{"compound": "BiSc3Te2 (bismuth scandium telluride)", "space_group": "Immm, no. 71", "method": "r²SCAN+rVV10", "net moment [μB/formula unit]": 0.00}